Computed values

PBE0 run on monoclinic ZrO2 in P21/c, Mg on Zr's site next to N on O's site finished: binding energy (positive if they attract) (Mg_Zr(-2) + N_O(+4) → Mg_Zr–N_O(+2)) = 3.08 eV, binding energy (positive if they attract) (Mg_Zr(-2) + N_O(+2) → Mg_Zr–N_O(0)) = 1.53 eV, binding energy (positive if they attract) (Mg_Zr(-2) + N_O(-1) → Mg_Zr–N_O(-3)) = -0.61 eV
PBE0 run on beta-gallia, titanium-carbon pair (TiGa–CO) (remark: C_O–Ti_Ga(+6) has rearranged away from the named sites; C_O–Ti_Ga(+6) may not be converged; the host may rearrange around C_O–Ti_Ga(+6); C_O(+5) may not be converged) finished: binding energy (positive if they attract) (C_O(+5) + Ti_Ga(+1) → C_O–Ti_Ga(+6)) = -1.41 eV
r2SCAN run on baddeleyite-type hafnium dioxide, vacancy-silicon pair (VHf–SiHf) (remark: the host may rearrange around Si_Hf–v_Hf(0); Si_Hf–v_Hf can rearrange into a lower defect; the host may rearrange around v_Hf(0)) finished: binding energy (positive if they attract) (Si_Hf(0) + v_Hf(0) → Si_Hf–v_Hf(0)) = 1.00 eV
HSE06 run on 4H-carborundum, phosphorus-fluorine pair (PSi–FC) finished: binding energy (positive if they attract) (Fermi level at the valence band's top) = -1.57 eV, binding energy (positive if they attract) (Fermi level at mid-gap) = 0.37 eV, binding energy (positive if they attract) (Fermi level at the conduction band's bottom) = 1.83 eV, binding energy (positive if they attract) (between neutral defects) = 1.95 eV